## Mo1 Nb2 Ta1 Ti1 (P2$_{1}$/m, monoclinic)
r2SCAN meta-GGA results
Bader partial charge averaged over Ti sites: 0.94 e
Bader partial charge averaged over Ta sites: -0.09 e
Bader partial charge averaged over Nb sites: 0.11 e
Bader partial charge averaged over Mo sites: -1.07 e

## HfZr2Pt2 (P4/mbm)
r2SCAN meta-GGA results
Bader partial charge averaged over Hf sites: 0.97 e
Bader partial charge averaged over Zr sites: 1.63 e
Bader partial charge averaged over Pt sites: -2.11 e

## Ni1 Pd6 Zn1 (P4/mmm, tetragonal)
r2SCAN meta-GGA results
Bader partial charge averaged over Ni sites: 0.39 e
Bader partial charge averaged over Pd sites: -0.16 e
Bader partial charge averaged over Zn sites: 0.57 e

## Ge4 Ni1 Pt3 Y2 (P$\bar{4}$m2, tetragonal)
r2SCAN meta-GGA results
Bader partial charge averaged over Y sites: 1.82 e
Bader partial charge averaged over Ni sites: -0.21 e
Bader partial charge averaged over Pt sites: -1.37 e
Bader partial charge averaged over Ge sites: 0.17 e

## As2 Na1 Sn2 (R$\bar{3}$m, rhombohedral)
r²SCAN+rVV10 results
Bader partial charge averaged over Na sites: 0.84 e
Bader partial charge averaged over Sn sites: 0.55 e
Bader partial charge averaged over As sites: -0.97 e

## Al2 Fe1 Ni1 (P4/mmm, tetragonal)
r2SCAN meta-GGA results
Bader partial charge averaged over Fe sites: -2.13 e
Bader partial charge averaged over Ni sites: -1.62 e
Bader partial charge averaged over Al sites: 1.87 e

## N3 P1 Th1 (Cmcm, orthorhombic)
r2SCAN meta-GGA results
Bader partial charge averaged over Th sites: 2.65 e
Bader partial charge averaged over P sites: 3.59 e
Bader partial charge averaged over N sites: -2.08 e

## Mg2 Pd3 Ti1 (P4/mmm, tetragonal)
r2SCAN meta-GGA results
Bader partial charge averaged over Mg sites: 1.58 e
Bader partial charge averaged over Ti sites: 1.51 e
Bader partial charge averaged over Pd sites: -1.56 e

## Cu1 Pt9 Zr2 (P4/mmm, tetragonal)
r2SCAN meta-GGA results
Bader partial charge averaged over Zr sites: 1.95 e
Bader partial charge averaged over Pt sites: -0.48 e
Bader partial charge averaged over Cu sites: 0.45 e

## In1 La1 Pt1 Rh1 (P$\bar{3}$m1, trigonal)
r2SCAN meta-GGA results
Bader partial charge averaged over La sites: 1.54 e
Bader partial charge averaged over Rh sites: -0.86 e
Bader partial charge averaged over Pt sites: -1.13 e
Bader partial charge averaged over In sites: 0.44 e

## La1 Ru2 Y1 Zn1 (Imm2, orthorhombic)
r2SCAN meta-GGA results
Bader partial charge averaged over La sites: 1.20 e
Bader partial charge averaged over Y sites: 1.57 e
Bader partial charge averaged over Ru sites: -1.27 e
Bader partial charge averaged over Zn sites: -0.22 e

## Al3 P1 Zr5 (P6$_{3}$/mcm, hexagonal)
r2SCAN meta-GGA results
Bader partial charge averaged over Zr sites: 1.11 e
Bader partial charge averaged over Al sites: -1.29 e
Bader partial charge averaged over P sites: -1.66 e

## Au4 La1 Mg2 Zn1 (R$\bar{3}$m, rhombohedral)
r2SCAN meta-GGA results
Bader partial charge averaged over La sites: 1.69 e
Bader partial charge averaged over Mg sites: 1.58 e
Bader partial charge averaged over Au sites: -1.33 e
Bader partial charge averaged over Zn sites: 0.47 e

## Ag1 Cl6 Pu1 Rb2 (I4/m, tetragonal)
r²SCAN+U results
Bader partial charge averaged over Rb sites: 0.89 e
Bader partial charge averaged over Ag sites: 0.65 e
Bader partial charge averaged over Pu sites: 2.03 e
Bader partial charge averaged over Cl sites: -0.74 e

## Ru2 Tl1 Y3 (P4/mmm, tetragonal)
r2SCAN meta-GGA results
Bader partial charge averaged over Y sites: 1.52 e
Bader partial charge averaged over Ru sites: -1.75 e
Bader partial charge averaged over Tl sites: -1.05 e

## K2HfF6 (C2/c)
r2SCAN meta-GGA results
Bader partial charge averaged over K sites: 0.90 e
Bader partial charge averaged over Hf sites: 2.92 e
Bader partial charge averaged over F sites: -0.79 e